Calculated properties

Pd25Ti5Te8 [I4/m, No. 87] / r2SCAN / total magnetic moment: 0.00 μB per formula unit
BaSrBiFeO6 [F-43m] / r²SCAN+U / magnetic moment per formula unit: 0.00 μB
BiIn15Ba24P32 [P1, No. 1] / HSEsol / net magnetic moment per f.u.: 0.00 μB
A15 V3Ge / r²SCAN+D3 / magnetic moment: 0.51 μB/formula unit